According to a learned potential, harmonic, at constant volume, on a structure that the potential relaxed and DFT didn't, B3 Bi1 S6 (#14) has a harmonic heat capacity at 298 K by a learned potential of 187 J/(mol K).

At the PET-OMat, harmonic, at constant volume, on a structure that the potential relaxed and DFT didn't level, Ba7 Fe2 O10 (#139) shows a harmonic heat capacity at 298 K by a learned potential of 426 J/(mol K).

At the a learned potential, harmonic, at constant volume, on a structure that the potential relaxed and DFT didn't level, Ba3 Ca1 Nd2 Zn12 (#44) shows a harmonic heat capacity at 298 K by a learned potential of 437 J/(mol K).

According to a learned potential, harmonic, at constant volume, on a structure that the potential relaxed and DFT didn't, K1 Li2 Na1 O8 S2 (#143) has a harmonic heat capacity at 298 K by a learned potential of 238 J/(mol K).

At the PET-MAD, harmonic, at constant volume, on a structure that the potential relaxed and DFT didn't level, Ga3 Na1 P2 S2 (#115) (element: Na) shows a harmonic heat capacity at 298 K by a learned potential of 177.6 J/(mol K).

According to a learned potential, harmonic, at constant volume, on a structure that the potential relaxed and DFT didn't, Ga1 Li2 Lu1 (#225) (element: Lu) has a harmonic heat capacity at 298 K by a learned potential of 86.4 J/(mol K).

According to a learned potential, harmonic, at constant volume, on a structure that the potential relaxed and DFT didn't, Ag3SbS4 (R3c) has a harmonic heat capacity at 298 K by a learned potential of 184.8 J/(mol K).

At the a learned potential, harmonic, at constant volume, on a structure that the potential relaxed and DFT didn't level, HfH (F-43m) (element: H) shows a harmonic heat capacity at 298 K by a learned potential of 26.8 J/(mol K).

According to PET-MAD, harmonic, at constant volume, on a structure that the potential relaxed and DFT didn't, Bi1 Hf1 Hg1 (#129) has a harmonic heat capacity at 298 K by a learned potential of 73.8 J/(mol K).

As measured, Fe1 O1 (Fm-3m) has a heat capacity of 49.9 J/(mol K) (298 K). At the a learned potential, harmonic, at constant volume, on a structure that the potential relaxed and DFT didn't level, Fe1 O1 (#166) shows a harmonic heat capacity at 298 K by a learned potential of 40.8 J/(mol K).

Measurements on BaO (Fm-3m) find a heat capacity of 47.78 J/(mol K). At the a learned potential, harmonic, at constant volume, on a structure that the potential relaxed and DFT didn't level, NiAs-type BaO (P63/mmc) shows a harmonic heat capacity at 298 K by a learned potential of 46.0 J/(mol K).

At the a learned potential, harmonic, at constant volume, on a structure that the potential relaxed and DFT didn't level, Ga1 Ge1 Ir2 (#11) shows a harmonic heat capacity at 298 K by a learned potential of 93.6 J/(mol K).

According to a learned potential, harmonic, at constant volume, on a structure that the potential relaxed and DFT didn't, As5 Sr2 Y5 (#139) (element: Sr) has a harmonic heat capacity at 298 K by a learned potential of 287 J/(mol K).

According to a learned potential, harmonic, at constant volume, on a structure that the potential relaxed and DFT didn't, Hf1 Mo1 Ti1 (#74) has a harmonic heat capacity at 298 K by a learned potential of 71.1 J/(mol K).

According to a learned potential, harmonic, at constant volume, on a structure that the potential relaxed and DFT didn't, Ge2 Ti2 W1 (#127) (element: Ge) has a harmonic heat capacity at 298 K by a learned potential of 113.5 J/(mol K).

At the a learned potential, harmonic, at constant volume, on a structure that the potential relaxed and DFT didn't level, F4 Li2 Mn1 (#41) shows a harmonic heat capacity at 298 K by a learned potential of 142.8 J/(mol K).